With revPBE+D3, we obtain for rhombohedral hexaboron monoxide (R-3m) a cell volume V (hexagonal axes, 42 atoms) of 302.8 Å³.
With PET-OMat-S (machine-learned potential), we obtain for tetragonal Sc3AlN4 (I4/mmm) a cell volume V of 174.2 Å³ and a number of atoms in the cell of 16.
With PET-MAD-S 1.6 (machine-learned potential), we obtain for cubic tantalum(IV) carbide (F-43m) a cell volume V of 111.8 Å³ and a number of formula units Z of 4.
With SevenNet-0 (machine-learned potential), we obtain for 2H-AuAlO2 (P63/mmc) a cell volume V of 92.18 Å³ and a number of formula units Z of 2.
Calculations on SrCu6As4 (P-6m2) with r²SCAN yield a cell volume V (11 atoms) of 176.3 Å³ and a volume per atom of 16.03 Å³.
Calculations on trigonal VWN3 (P3m1) with r²SCAN yield a cell volume V of 45.70 Å³ and a number of atoms in the cell of 5.
With PET-OMat-S (machine-learned potential), we obtain for orthorhombic LaPdZn2Si (Imm2) a cell volume V (Z = 2) of 191.8 Å³ and a volume per atom of 19.18 Å³.
With SevenNet-0 (machine-learned potential), we obtain for cubic Cd4Te3Se (P-43m) a cell volume V of 277.9 Å³ and a number of formula units Z of 1.
With AM05, we obtain for AgZnSn (P63mc) a cell volume V of 135.5 Å³ and a number of formula units Z of 2.
With HSEsol, we obtain for trigonal PtAg3Au3In5 (P3m1) a cell volume V of 251.8 Å³ and a number of atoms in the cell of 12.
With vdW-DF, we obtain for hexagonal BaAu2 (P6/mmm) a cell volume V (3 atoms) of 92.48 Å³.
With MACE-MPA-0 (machine-learned potential), we obtain for tetragonal SmYAu2Bi4 (P4mm) a cell volume V (8 atoms) of 216.5 Å³.
Calculations on tetragonal Ru2Cu3 (I4/mmm) with r²SCAN yield a cell volume V (Z = 2) of 124.5 Å³ and a volume per atom of 12.45 Å³.
With r²SCAN, we obtain for tetragonal InGa2AlSb4 (I-4) a cell volume V of 487.5 Å³, a number of atoms in the cell of 16 and a volume per atom of 30.47 Å³.
Calculations on trigonal Fe4IrP (P-3m1) with r²SCAN yield a cell volume V of 72.24 Å³, a number of atoms in the cell of 6 and a volume per atom of 12.04 Å³.
With r²SCAN, we obtain for tetragonal CuAlSn2P4 (I-4) a cell volume V (16 atoms) of 352.5 Å³.